Formula  Symmetry  Theory  Result
VCu₂RbS₄  Ama2, no. 40  r2SCAN+rVV10  unit cell volume 708.5 Å³; number of formula units Z 4
BaSrTi2O6  Fm-3m  optB88-vdW  unit cell volume 498.8 Å³; number of atoms in the cell 40
Hf3O  P6322  SevenNet-l3i5 (machine-learned potential)  unit cell volume 140.4 Å³; number of formula units Z 2
In₇N₂P₄As  R3m, no. 160  HSE06  unit cell volume (hexagonal axes) 964.1 Å³; number of formula units Z 3; volume per atom 22.95 Å³
C14 Co₂Nb  P6₃/mmc, no. 194  r²SCAN  unit cell volume 156.6 Å³; number of atoms in the cell 12
CoBa₂TeO₆  Fm3̄m, no. 225  r2SCAN+U  unit cell volume (Z = 4) 542.4 Å³
CePb₂Rb₃Se₆  C2/m, no. 12  r2SCAN+rVV10  unit cell volume 770.4 Å³; number of formula units Z 2
sulfurous anhydride (SO₂)  Aea2, no. 41  r2SCAN+D3(BJ)  unit cell volume (12 atoms) 202.5 Å³
ZnK₄O₃  Cc, no. 9  r²SCAN  unit cell volume 652.2 Å³; number of formula units Z 4; volume per atom 20.38 Å³
TiLi₃NaO₄  Fmm2, no. 42  r2SCANh  unit cell volume (36 atoms) 393.1 Å³
Mo₄Ta₃Ti₂  P3̄m1, no. 164  r²SCAN  unit cell volume (Z = 1) 148.3 Å³
ULi₃F₆  P4/nmm, no. 129  r2SCAN+U  unit cell volume (Z = 2) 223.2 Å³
GaMo₆Si  Pm3̄, no. 200  PBEsol  unit cell volume 116.6 Å³; number of formula units Z 1; volume per atom 14.58 Å³
SnW₃Ta₂  Cmmm, no. 65  PET-OMat-S (machine-learned potential)  unit cell volume (12 atoms) 209.8 Å³
B₂AsN  P4̄m2, no. 115  PBEsol  unit cell volume (Z = 1) 37.81 Å³
InAuSSe  I2₁2₁2₁, no. 24  PBEsol  unit cell volume 403.4 Å³; number of atoms in the cell 16
AlNi₂Pt  I4̄m2, no. 119  vdW-DF-C09  unit cell volume 99.28 Å³; number of atoms in the cell 8
Mg3Au4Al2  C2/m  r²SCAN  unit cell volume 323.6 Å³; number of formula units Z 2
In₃PSb₂  I4̄m2, no. 119  OFR2  unit cell volume 375.5 Å³; number of atoms in the cell 12
SnMgCd₈S₂Te₄Se₄  P2/m, no. 10  PBEsol  unit cell volume (20 atoms) 474.7 Å³
Ba2ZrNbO6  P4/mmm  MACE-MPA-0 (machine-learned potential)  unit cell volume 148.7 Å³; number of atoms in the cell 10
Ca₃SbBr₃  Pm3̄m, no. 221  r2SCAN+D3(BJ)  unit cell volume 222.6 Å³; number of atoms in the cell 7
Cd₂CuCs₃Br₉  P3̄m1, no. 164  r2SCAN+rVV10  unit cell volume 468.9 Å³; number of formula units Z 1; volume per atom 31.26 Å³
RhCoZnAl  F-43m  r²SCAN  unit cell volume 198.1 Å³; number of atoms in the cell 16; volume per atom 12.38 Å³